Simulation summary

[DFT (r2SCAN)] orthorhombic Ti₃VMo₄ (No. 71): reflectivity at 450 nm = 56 %, reflectivity at 550 nm = 60 %, reflectivity at 633 nm = 62 %, reflectivity at 650 nm = 62 %
[r2SCAN+U] triclinic Sr₃Ca₅Mn₈O₂₁ (No. 1): average QTAIM atomic volume of Sr = 15.8 Å^3, average QTAIM atomic volume of Ca = 11.7 Å^3, average QTAIM atomic volume of Mn = 8.7 Å^3, average QTAIM atomic volume of O = 12.9 Å^3
[hybrid DFT (HSE06)] tetragonal Sr₄SnSe₅ (No. 79), (100) slab, top layer SnSe, then SrSe, from the bulk band edges: surface electron affinity = 2.42 eV
[DFT (r2SCAN)] tetragonal HfAuGeSi (No. 129): N(E) within ~0.4 eV of EF = 0.384 states/eV per atom
[DFT (PBEsol)] monoclinic Sc₂B₂O₄SeS (No. 8), on the lattice of Y2B2O4SeS: lowest zone-center optical phonon frequency (negative if imaginary) = -80.67 cm⁻¹, relative permittivity εr (electronic contribution, averaged over directions) = 4.840, zero-frequency electronic refractive index (directional average) = 2.200
[r2SCAN+rVV10] CaSe (100) [Fm3̄m]/LaOS (201) [Cmce] interface: work of separation (WoS) = 0.752 J/m², smallest cross-interface atomic separation = 2.24 Å, interfacial dipole shift = -0.0849 eV
[r2SCAN+U] orthorhombic CaMo₂O₄ (No. 59), at 300 K: median vg of heat-carrying phonons along the direction of lowest κ = 2.4 km s⁻¹, median lifetime of phonons carrying heat along the worst-conducting direction = 15 ps
[DFT (r2SCAN)] tetragonal Sc₅IrGa₂ (No. 139): bulk modulus B = 94 GPa
[hybrid DFT (HSE06)] monoclinic Y₂InCu₃O₆ (No. 12), at 4 GPa: calculated band gap = 3.34 eV
[r2SCAN with HSE06 band edges] Ag3Sn2Si3P6 (I-43m), S on P's site: donor level (0/+1) above Ev = 0.31 eV, donor level (0/+1) below Ec = 0.20 eV, acceptor level (−1/0) above Ev = 0.49 eV, acceptor level (−1/0) below Ec = 0.02 eV
[r2SCAN+U] CuCrV4O12 (C2): calculated smallest direct gap = 0.69 eV
[r2SCAN+rVV10] rhombohedral Y₂S₃ (No. 167): first-neighbor distance r(Y–S) = 2.70 Å
[r2SCAN with HSE06 band edges] wurtzite-kesterite Ag₂ZnSiS₄, P incorporated on the Si sublattice (PSi) (remark: further charges may be stable): ZPL for capture of a valence-band hole (initial charge state -1) = 2.14 eV, relaxation energy for hole capture in charge state -1 = 0.60 eV, avg. phonon energy (h⁺ capture at q = -1) = 30 meV, lower-bound Huang-Rhys factor for capture of a hole by the defect with charge -1 = 19.9, classical hole capture barrier (q = -1) = 1.00 eV, peak emission energy Eem for hole capture at charge -1 (if radiative) = 1.55 eV
[r2SCAN+rVV10 with HSE06 band edges] monoclinic Cd₂Sn₂SbP₃ (No. 5), vacant Sb site (VSb), in the growth that favours it most (remark: further charges may be stable): formation energy (charge 0, Fermi level at VBM) = 1.50 eV, formation energy (charge -1, Fermi level at VBM) = 1.74 eV
[r2SCAN+rVV10 with HSE06 band edges] CdI2-type ZrSe₂, Ho incorporated on the Zr sublattice (HoZr) (remark: 4f levels left out): acceptor level (−1/0) above Ev = 0.01 eV, acceptor level (−1/0) below Ec = 0.96 eV
[DFT (r2SCAN)] hexagonal NbMnGa (No. 194) (remark: doubtful): bulk modulus B = 133 GPa
[DFT (r2SCAN)] orthorhombic ScNi₅Al₇ (No. 44): bulk modulus B = 146 GPa
[r2SCAN+rVV10] Nb₂O₅-Ta₂O₅-HfO₂ glass (molar ratio 49.5:33.9:16.5) (remark: a learned potential made the glass; this method failed its lab check; its conductivities tend to be low): κAF(300 K) = 0.698 W/mK, α(300 K) = 0.328 mm²/s
[DFT (r2SCAN)] tetragonal Na₅Eu₄Si₄O₁₆F (No. 82): elastic modulus c16 = -2.0 GPa
[DFT (r2SCAN)] β-MoSi2 (P6222): effective mass of electrons in the (001) plane = 0.42 m₀, electron effective mass along the c axis = 0.52 m₀
[r2SCAN+rVV10] monoclinic Na₃SnCl₇ (No. 8), (310) slab: specific surface energy = 0.16 J/m²
[r2SCAN+rVV10] CoPt3Te8 (C2/m): elastic modulus c44 = 56.1 GPa, elastic modulus c55 = 30.1 GPa, elastic modulus c66 = 28.8 GPa, elastic modulus c15 = 0.8 GPa, elastic modulus c25 = -16.7 GPa, elastic modulus c35 = 17.1 GPa
[r2SCAN+D3(BJ)] trigonal Ga₃AlSe₂S₂ (No. 156), +2.4% uniaxial strain along [1-100]: calculated direct band gap = 1.779 eV
[r2SCAN+rVV10] orthorhombic Ba₃OTe₂ (No. 62), at 600 K: phonon frequency at which cumulative κ_lat reaches 50% of the total = 31 cm⁻¹, phonon frequency at which cumulative κ_lat reaches 90% of the total = 97 cm⁻¹